At the r²SCAN+rVV10 level, BaCaMgAsP (Cmc2_1, No. 36) shows a specific heat at constant volume at 298 K of 0.379 J g⁻¹ K⁻¹.
At the r²SCAN+U level, NiScF6 (R-3, No. 148) shows a specific heat at constant volume at 298 K of 0.761 J g⁻¹ K⁻¹.
At the r²SCAN+U level, FeGeF6 (P-1, No. 2) shows a specific heat at constant volume at 298 K of 0.665 J g⁻¹ K⁻¹.
According to r2SCAN, pyrite-type ruthenium ditelluride has a specific heat at constant volume at 298 K of 0.199 J g⁻¹ K⁻¹.
At the r²SCAN+rVV10 level, Ag2HgGeTe2S2 (C2, No. 5) shows a specific heat at constant volume at 298 K of 0.234 J g⁻¹ K⁻¹.
At the r²SCAN+U level, ZnMnF6 (R-3, No. 148) shows a specific heat at constant volume at 298 K of 0.686 J g⁻¹ K⁻¹.
According to r²SCAN+rVV10, TlTbP2Se6 (P2_1, No. 4) has a specific heat at constant volume at 298 K of 0.255 J g⁻¹ K⁻¹.
At the r2SCAN level, LiCaVO4 (Cmcm) shows a specific heat at constant volume at 298 K of 0.803 J g⁻¹ K⁻¹.
According to r2SCAN, CaLaAgF6 (P3, No. 143) has a specific heat at constant volume at 298 K of 0.503 J g⁻¹ K⁻¹.
At the r2SCAN level, CaCu2S2 (P-3m1, No. 164) shows a specific heat at constant volume at 298 K of 0.502 J g⁻¹ K⁻¹.
At the r2SCAN level, CsUO3Cl (P2_1/m, No. 11) shows a specific heat at constant volume at 298 K of 0.279 J g⁻¹ K⁻¹.
At the r²SCAN+rVV10 level, BaCa4Te5 (C2/m, No. 12) shows a specific heat at constant volume at 298 K of 0.259 J g⁻¹ K⁻¹.
At the r2SCAN level, LiLa4CuO8 (Cmmm, No. 65) shows a specific heat at constant volume at 298 K of 0.383 J g⁻¹ K⁻¹.
At the r2SCAN level, Sr3CaCu2O6 (Cm, No. 8) shows a specific heat at constant volume at 298 K of 0.484 J g⁻¹ K⁻¹.
According to r²SCAN+rVV10, hydrogen iodate (P2_12_12_1, No. 19) has a specific heat at constant volume at 298 K of 0.470 J g⁻¹ K⁻¹.
At the r²SCAN+U+rVV10 level, CdCl2-type NiCl2 (R-3m) shows a specific heat at constant volume at 298 K of 0.532 J g⁻¹ K⁻¹.